Calculated properties

monoclinic AuGa<sub>3</sub>In (space group No. 11); DFT (r2SCAN); formation energy -0.05 eV/atom
monoclinic Ag<sub>3</sub>GeP<sub>7</sub> (space group No. 11); DFT (r2SCAN); formation energy -0.06 eV/atom
HfMnP (space group Pnma); DFT (r2SCAN); formation energy -1.04 eV/atom
HfNi5Sb (space group P4/mmm); DFT (r2SCAN); formation energy -0.25 eV/atom
orthorhombic Al<sub>5</sub>As<sub>3</sub>Sb<sub>2</sub> (space group No. 44); BEEF-vdW; formation energy -0.33 eV/atom
orthorhombic Pd<sub>3</sub>Rh<sub>2</sub>V<sub>3</sub> (space group No. 71); DFT (r2SCAN); formation energy -0.29 eV/atom
monoclinic Co<sub>2</sub>RuTa<sub>2</sub>V (space group No. 12); rVV10 (remark: doubtful: it includes the strain energy of another functional's geometry); formation energy -0.26 eV/atom
cubic AcAgCl<sub>6</sub>Cs<sub>2</sub> (space group No. 225); r2SCAN+rVV10; formation energy -2.22 eV/atom
monoclinic As<sub>4</sub>V<sub>7</sub> (space group No. 12); DFT (r2SCAN); formation energy -0.54 eV/atom
rhombohedral BaLa<sub>2</sub>N<sub>2</sub>O<sub>2</sub>Sr (space group No. 160), 2/2 SL; MACE-MPA-0+D3(BJ) (machine-learned potential); formation energy -2.15 eV/atom
hexagonal C<sub>5</sub>NbTa<sub>4</sub> (space group No. 194); DFT (r2SCAN); formation energy -0.68 eV/atom
orthorhombic O<sub>20</sub>Ru<sub>3</sub>Ta<sub>7</sub> (space group No. 65); DFT (r2SCAN); formation energy -2.55 eV/atom